First-principles data

Fe7InN2 (Fm-3m), interstitial F
functional: DFT (r2SCAN)
remark: with a doubt in its output
E_bind (single F interstitial): 1.92 eV